monoclinic NpNi₂K₂S₄ (C2/m, No. 12)
functional: r2SCAN
max. atomic-sphere spin moment ms: 3.05 μ_B

CdGeO3 ilmenite (R-3), at 600 K
functional: r2SCAN
grain-interior phonon thermal conductivity parallel to a at 100 nm grain size: 3.5 W m-1 K-1
lattice thermal conductivity along the b axis within a single 100 nm grain: 3.5 W m-1 K-1
intragrain lattice thermal conductivity along c for a grain size of 100 nm: 2.6 W m-1 K-1

La2CuCoO6 (R-3)
functional: r²SCAN+U shifted to the HSE06 gap
refractive index for 589 nm light polarised normal to the c axis: 4.27
RI at 589 nm (along c): 4.15

Ni2Cu4Al9 (P-3m1), Co substituting for Ni, 1 in 6
functional: HSE06
mean density of states in a window of roughly ±0.4 eV centred on EF: 0.175 states/eV per atom

cubic SnNiMg (F4̄3m, No. 216)
functional: r2SCAN
mean atoms-in-molecules (AIM) charge on Mg: 1.56 e
mean atoms-in-molecules (AIM) charge on Ni: -1.18 e
mean atoms-in-molecules (AIM) charge on Sn: -0.38 e

tetragonal TaAlO₄ (I4̄m2, No. 119)
functional: HSE06
calculated energy gap: 3.78 eV

Ga5PAs2Sb2 (R3m)
functional: PBEsol
elastic constant C44: 33.21 GPa
νH: 0.259
Vickers hardness (empirical model): 5.382 GPa
longitudinal sound velocity vl (polycrystalline): 4.567 km/s
transverse acoustic velocity vT in polycrystalline form: 2.606 km/s
ΘD (elastic): 297.1 K

Sc2In3AlN6 (P3m1)
functional: r2SCAN
mean atomic volume: 11.5 Å³ per atom

monoclinic Cr₂Ag₂SiS₆ (C2/m, No. 12)
functional: r²SCAN shifted to the HSE06 gap
RI at 589 nm (along c): 2.79
RI at 589 nm (along b): 2.96
refractive index along a* (λ = 589 nm): 2.96

orthorhombic Mn₃B (Cmcm, No. 63)
functional: r²SCAN, from the optical spectrum
intraband plasma energy ħω_p: 1.90 eV

orthorhombic Li₅PSe₄F₂ (Amm2, No. 38)
functional: r2SCAN
energy separation between the two highest valence bands: 0.57 eV

Y3Sc (Imm2)
functional: r2SCAN
CIE 1976 lightness: 79
CIELAB a*: 1
yellowness (b*): -2
chroma C*: 2

orthorhombic PtRhHf (Imm2, No. 44)
functional: LDA (VWN)
mean density of states in a window of roughly ±0.2 eV centred on EF: 0.945 states/eV per atom
average vF: 2.896 10⁵ m/s

LuSi on a Si (100) substrate, with Ga segregation
functional: r²SCAN with HSE06 band edges
remark: this method failed its lab check
electron barrier height: 0.37 eV
hole barrier height: 0.74 eV

tetragonal MnCu₄Se₄ (I4̄2m, No. 121)
functional: PBEsol
enthalpy of formation: -0.21 eV atom⁻¹

hexagonal Co₃Mn₂Si (P6₃/mmc, No. 194)
functional: r2SCAN
maximum on-site magnetic moment: 3.74 μ_B
μ_0M_s: 1.99 T
absolute spin polarisation at the Fermi level: 49 %
energy by which FM order is favored over the best competing order: 51 meV per magnetic atom

Sc3ZrCo8 (R3m)
functional: r2SCAN
Sc 3d partial density of states at the Fermi level per eV per Sc atom: 0.46
Zr 4d partial density of states at the Fermi level per eV per Zr atom: 0.68
Co 3d partial density of states at the Fermi level per eV per Co atom: 0.96

rhombohedral InBi₃Se₆ (R3̄m, No. 166), R3̄m-ordered, unlike-pair fraction 0%
functional: optPBE-vdW
remark: doubtful: it includes the strain energy of another functional's geometry
enthalpy of formation: -0.40 eV atom⁻¹

monoclinic Zn₃AgBa₃ (C2/m, No. 12)
functional: r2SCAN
Ba 5d partial density of states at the Fermi level per eV per Ba atom: 1.26
Ag 4d partial density of states at the Fermi level per eV per Ag atom: 0.034
Zn 3d partial density of states at the Fermi level per eV per Zn atom: 0.006

monoclinic V₄CN (C2/m, No. 12)
functional: PET-OMat-S (machine-learned potential)
lowest zone-centre optic mode frequency (negative when imaginary): 204.2 cm^-1

orthorhombic BiNS₂F₆ (Cmmm, No. 65), +2.25% shear, axes [100] and [010]
functional: SevenNet-0+D3(BJ) (machine-learned potential)
remark: doubtful: it relaxed to a cell whose proportions differ from the given one's by over 8%
strain energy: -0.526 meV per atom
shear component of the stress tensor: -0.133 GPa

TaIr₃ (110)/AlAs (110)
functional: r²SCAN+rVV10
minimum interfacial distance: 2.30 Å
interface dipole potential step ΔV: -0.14 eV

tetragonal K₂GeBr₆ (I4/m, No. 87)
functional: r2SCAN
mean atomic volume: 31.2 Å³ per atom

Ge, gallium–arsenic defect pair (Ga_Ge–As_Ge)
functional: HSE06
total magnetization for charge state q = 0: 0 μ_B